DFT results

* orthorhombic Fe3Ni3Rh2 (No. 47): r2SCAN Drude plasma energy ħΩ_p 5.59 eV, root-mean-square Fermi velocity 4.78 ×10⁵ m/s, bulk resistivity × electron mean free path 9.46 ×10⁻¹⁶ Ω m², min. plasma freq. 5.50 eV, max. plasma freq. 5.64 eV, product of bulk resistivity and mean free path (ρ0λ) along the optimal axis 8.71 ×10⁻¹⁶ Ω m²
* orthorhombic Sr3MgZn3 (No. 63): r2SCAN Drude plasma energy ħΩ_p 3.22 eV, root-mean-square Fermi velocity 4.10 ×10⁵ m/s, bulk resistivity × electron mean free path 22.0 ×10⁻¹⁶ Ω m², min. plasma freq. 2.08 eV, max. plasma freq. 3.84 eV, product of bulk resistivity and mean free path (ρ0λ) along the optimal axis 16.6 ×10⁻¹⁶ Ω m²
* tetragonal MgAu5Te (No. 123): r2SCAN Drude plasma energy ħΩ_p 6.47 eV, root-mean-square Fermi velocity 9.34 ×10⁵ m/s, bulk resistivity × electron mean free path 12.1 ×10⁻¹⁶ Ω m², min. plasma freq. 6.11 eV, max. plasma freq. 7.14 eV, product of bulk resistivity and mean free path (ρ0λ) along the optimal axis 10.4 ×10⁻¹⁶ Ω m²
* orthorhombic BaMgPdGa2 (No. 44): r2SCAN Drude plasma energy ħΩ_p 4.11 eV, root-mean-square Fermi velocity 6.00 ×10⁵ m/s, bulk resistivity × electron mean free path 18.8 ×10⁻¹⁶ Ω m², min. plasma freq. 3.78 eV, max. plasma freq. 4.44 eV, product of bulk resistivity and mean free path (ρ0λ) along the optimal axis 17.0 ×10⁻¹⁶ Ω m²
* tetragonal Ni4PtCu15 (No. 123): r2SCAN Drude plasma energy ħΩ_p 5.54 eV, root-mean-square Fermi velocity 5.40 ×10⁵ m/s, bulk resistivity × electron mean free path 9.39 ×10⁻¹⁶ Ω m², min. plasma freq. 5.43 eV, max. plasma freq. 5.60 eV, product of bulk resistivity and mean free path (ρ0λ) along the optimal axis 9.21 ×10⁻¹⁶ Ω m²
* La2Y2Au3 (I213): r2SCAN Drude plasma energy ħΩ_p 1.48 eV, root-mean-square Fermi velocity 1.55 ×10⁵ m/s, bulk resistivity × electron mean free path 37.6 ×10⁻¹⁶ Ω m²
* trigonal Nb10Sn7 (No. 162): r2SCAN Drude plasma energy ħΩ_p 2.64 eV, root-mean-square Fermi velocity 2.77 ×10⁵ m/s, bulk resistivity × electron mean free path 20.7 ×10⁻¹⁶ Ω m², min. plasma freq. 2.57 eV, max. plasma freq. 2.75 eV, product of bulk resistivity and mean free path (ρ0λ) along the optimal axis 19.1 ×10⁻¹⁶ Ω m²
* orthorhombic ScZr5In2 (No. 55): r2SCAN Drude plasma energy ħΩ_p 2.70 eV, root-mean-square Fermi velocity 2.58 ×10⁵ m/s, bulk resistivity × electron mean free path 18.5 ×10⁻¹⁶ Ω m², min. plasma freq. 2.47 eV, max. plasma freq. 2.97 eV, product of bulk resistivity and mean free path (ρ0λ) along the optimal axis 16.2 ×10⁻¹⁶ Ω m²